First-principles data

At the r2SCAN meta-GGA level, Sc<sub>6</sub>Zn<sub>2</sub>In (Immm, no. 71) shows a CIELAB lightness of 76, an a* coordinate in CIELAB color space of 4, a b* of 5 and a CIELAB chroma of 6.